Computed values

Q: What does r²SCAN give for GdBi15O16(SO3)8 in P1?
A: The conventional cell volume (64 atoms) is 906.9 Å³.

Task: estimate the PBEsol result for Cr2Co3Cu in P4/mmm.
Answer: unit cell volume (Z = 1) 63.18 Å³ and volume per atom 10.53 Å³

Q: What does r2SCAN+rVV10 give for triclinic Ga4P4Se3S13 in P1?
A: The cell volume is 575.0 Å³ and the number of formula units Z is 1.

Task: estimate the r²SCAN result for rhombohedral PbTl2MoWO8 in R3m.
Answer: conventional cell volume (hexagonal axes) 689.8 Å³ and number of formula units Z 3

Q: What does r²SCAN give for monoclinic Y2Zr3Si4 in P21/c?
A: The volume of the unit cell is 363.6 Å³ and the number of formula units Z is 2.

Q: What does r2SCAN+D3 give for L10 TiRh?
A: The conventional cell volume (2 atoms) is 28.96 Å³.

Task: estimate the r²SCAN result for YPdAu2 in P4/mmm.
Answer: volume of the unit cell 76.16 Å³ and number of formula units Z 1

Task: estimate the PBEsol result for orthorhombic Ni2CuAl3 in Cmmm.
Answer: volume of the conventional unit cell 144.9 Å³ and number of atoms in the cell 12

Task: estimate the r²SCAN result for tetragonal BaPbCl4 in P4/mmm.
Answer: unit cell volume (6 atoms) 184.4 Å³ and volume per atom 30.73 Å³

Task: estimate the HSE06 result for wurtzite ZnTe in P63mc.
Answer: unit cell volume (4 atoms) 116.0 Å³

Task: estimate the r²SCAN result for tetragonal Fe2GaSi in P4/mmm.
Answer: unit-cell volume (Z = 1) 43.48 Å³

Task: estimate the PBEsol result for γ-lithium aluminate.
Answer: conventional cell volume 167.4 Å³ and number of formula units Z 4

Q: What does rev-vdW-DF2 give for monoclinic Ge3As2P in C2/m?
A: The volume of the unit cell is 547.7 Å³ and the number of atoms in the cell is 24.

Task: estimate the BEEF-vdW result for orthorhombic PbAlO(BO3) in Pnma.
Answer: volume of the conventional unit cell (28 atoms) 338.0 Å³

Task: estimate the RPBE result for tetragonal AlAg in P4/nmm.
Answer: cell volume (Z = 2) 69.85 Å³

Q: What does PBEsol give for tetragonal TaCu2Zn3 in P4/mmm?
A: The unit cell volume (Z = 1) is 80.08 Å³.

Q: What does MACE-MPA-0 (machine-learned potential) give for In2SbTe in P4/mmm?
A: The unit cell volume is 118.3 Å³ and the number of formula units Z is 1.

Q: What does r²SCAN give for monoclinic Au2Zn8Sn in C2/m?
A: The cell volume is 374.9 Å³ and the number of atoms in the cell is 22.

Task: estimate the PET-MAD-S 1.6 (machine-learned potential) result for orthorhombic Co2NiSi6 in Immm.
Answer: cell volume (18 atoms) 226.2 Å³

Task: estimate the PBEsol result for orthorhombic copper disulfide (CuS2) in Pnnm.
Answer: volume of the unit cell 94.59 Å³ and number of formula units Z 2

Q: What does MACE-MPA-0+D3(BJ) (machine-learned potential) give for orthorhombic ordered In0.4Ga0.4Al0.2P in Imm2?
A: The volume of the conventional unit cell (20 atoms) is 448.6 Å³.

Task: estimate the r²SCAN result for tetragonal InGaN2 in P-4m2.
Answer: volume of the conventional unit cell 53.68 Å³, number of formula units Z 1 and volume per atom 13.42 Å³

Task: estimate the r²SCAN result for orthorhombic GdPd2Pt2 in Cmmm.
Answer: unit-cell volume 340.0 Å³ and number of formula units Z 4

Task: estimate the r²SCAN result for cubic Li3TlTe3 in Pm-3m.
Answer: cell volume V (7 atoms) 215.8 Å³

Q: What does r2SCAN+D3(BJ) give for rhombohedral La5NS4 in R-3m?
A: The unit cell volume (hexagonal axes, Z = 3) is 709.2 Å³.

Task: estimate the HSE06 result for trigonal Al3N2Sb in P3m1.
Answer: conventional cell volume 91.05 Å³ and number of atoms in the cell 6

Q: What does PBEsol give for orthorhombic NiBiP in Pca21?
A: The volume of the conventional unit cell is 213.4 Å³ and the number of formula units Z is 4.

Q: What does PBEsol give for rhombohedral NaLaIn2Cl6 in R3?
A: The unit cell volume (hexagonal axes, 30 atoms) is 921.2 Å³.

Task: estimate the r2SCAN+rVV10 result for hexagonal cesium magnesium bromide (CsMgBr3) in P63/mmc.
Answer: volume of the unit cell 318.2 Å³ and number of formula units Z 2

Task: estimate the PBEsol result for TiWRuCu in P4mm.
Answer: volume of the conventional unit cell (Z = 1) 55.88 Å³

Q: What does LDA give for hexagonal barium fluoride (BaF2) in P-62m?
A: The volume of the unit cell is 150.6 Å³ and the number of atoms in the cell is 9.

Q: What does PET-OMat-S (machine-learned potential) give for layered perovskite La2Ag2Ti3O10?
A: The volume of the unit cell is 437.4 Å³ and the number of atoms in the cell is 34.